First-principles data

1. tetragonal Sn3O4 (P42/mbc): r²SCAN r2SCAN gap without the coupling 1.85 eV [measured: Sn3O4 (phase not stated): optical gap 2.73 eV (microwave-hydrothermal flower-like microspheres)]
2. C20H13ClS (P-1): r²SCAN r2SCAN gap without the coupling 1.80 eV
3. monoclinic SbAs3Se6 (P21/m): r²SCAN r2SCAN gap without the coupling 0.64 eV
4. monoclinic C14H14AgN5O2 (P2/c): r²SCAN r2SCAN gap without the coupling 1.44 eV
5. monoclinic Ba2GeO4 (P21/m): r²SCAN r2SCAN gap without the coupling 4.63 eV
6. RbK2CaI5 (Immm): r²SCAN r2SCAN gap without the coupling 3.91 eV
7. trigonal Ra3CdTa2O9 (P-3m1): r²SCAN r2SCAN gap without the coupling 4.14 eV
8. C2H9N5O7 (P-1): r²SCAN r2SCAN gap without the coupling 2.05 eV
9. monoclinic C6H6O5S (P21/c): r²SCAN r2SCAN gap without the coupling 2.84 eV
10. monoclinic C6H4CdN6O8Pb2 (C2/c): r²SCAN r2SCAN gap without the coupling 4.24 eV
11. rhombohedral CsAgIn2Cl8 (R-3): r²SCAN r2SCAN gap without the coupling 2.85 eV
12. hexagonal Ca7H12At2 (P-6): r²SCAN r2SCAN gap without the coupling 3.31 eV
13. Cs2SrCaI6 (Fm-3m): r²SCAN r2SCAN gap without the coupling 4.36 eV
14. hexagonal CaAgAs (P63mc): r²SCAN r2SCAN gap without the coupling 0.30 eV
15. GaBF4 (I-42m): r²SCAN r2SCAN gap without the coupling 5.27 eV
16. tetragonal Ba2LaNbO6 (I4/m): r²SCAN r2SCAN gap without the coupling 3.58 eV